Computed values

* PbZrO4 (I4_1/a), hole carriers: r²SCAN + spin-orbit coupling Seebeck coefficient at 300 K (doping 1e+18 per cm³) 676 μV/K, Seebeck coefficient at 300 K (doping 1e+19 per cm³) 478 μV/K, Seebeck coefficient at 300 K (doping 1e+20 per cm³) 282 μV/K, Seebeck coefficient at 300 K (doping 1e+21 per cm³) 119 μV/K